P-type conduction in Ca5Ge2N6 (C2/c, No. 15) was studied in r²SCAN+SOC, where its thermoelectric power at 300 K and a carrier density of 1e+18 cm⁻³ equals 617 μV K⁻¹, its thermoelectric power at 300 K and a carrier density of 1e+19 cm⁻³ equals 419 μV K⁻¹, its thermoelectric power at 300 K and a carrier density of 1e+20 cm⁻³ equals 225 μV K⁻¹ and its thermoelectric power at 300 K and a carrier density of 1e+21 cm⁻³ equals 66 μV K⁻¹.